At the r²SCAN level, Hf3Zr3CoAs2 (P-62m, hexagonal) shows an elastic constant C11 of 244 GPa, an elastic constant C12 of 87.7 GPa, an elastic constant C13 of 90.8 GPa, an elastic constant C33 of 221 GPa and an elastic constant C44 of 101 GPa. At the r2SCAN+rVV10 level, Ba2CuAsO (P21/m, monoclinic) shows an elastic constant C46 of -1.4 GPa. At the r²SCAN level, LaTi2Sn (Cmcm, orthorhombic) shows an elastic constant C11 of 99.6 GPa, an elastic constant C12 of 60.0 GPa, an elastic constant C13 of 53.3 GPa, an elastic constant C22 of 98.1 GPa, an elastic constant C23 of 61.9 GPa and an elastic constant C33 of 104 GPa. At the r²SCAN level, Zr5AgIn3 (P63/mcm, hexagonal) shows an elastic constant C11 of 192 GPa, an elastic constant C12 of 75.3 GPa, an elastic constant C13 of 48.7 GPa, an elastic constant C33 of 199 GPa and an elastic constant C44 of 43.7 GPa. At the r²SCAN level, CaCu2ZnGa (Imm2, orthorhombic) shows an elastic constant C11 of 103 GPa, an elastic constant C12 of 42.2 GPa, an elastic constant C13 of 81.4 GPa, an elastic constant C22 of 113 GPa, an elastic constant C23 of 66.9 GPa and an elastic constant C33 of 89.3 GPa. According to r²SCAN, Ba8CaAu4 (C2/m, monoclinic) has an elastic constant C11 of 23.5 GPa, an elastic constant C12 of 9.7 GPa, an elastic constant C13 of 9.1 GPa, an elastic constant C22 of 23.7 GPa, an elastic constant C23 of 10.2 GPa and an elastic constant C33 of 22.9 GPa. According to r²SCAN, BaPbGeO4 (P212121) has an elastic constant C44 of 33.4 GPa, an elastic constant C55 of 33.5 GPa and an elastic constant C66 of 29.8 GPa. According to r2SCAN+rVV10, Y6Sb2PTe3 (C2/m, monoclinic) has an elastic constant C11 of 143 GPa, an elastic constant C12 of 23.4 GPa, an elastic constant C13 of 29.3 GPa, an elastic constant C22 of 124 GPa, an elastic constant C23 of 60.7 GPa and an elastic constant C33 of 116 GPa.